DFT results

trigonal HfZr3SSe7 (P3m1) by DFT (LDA) => volume 23 Å³/atom
monoclinic Hg2Ge2As3P (C2) by r2SCAN+rVV10 => volume 24 Å³/atom
tetragonal Ba2Sr2Se3Te (I4/mmm) by PET-OMAD-S (machine-learned potential) => volume 35 Å³/atom
tetragonal Ag5SnSb (P4/mmm) by r2SCAN+SOC => volume 21 Å³/atom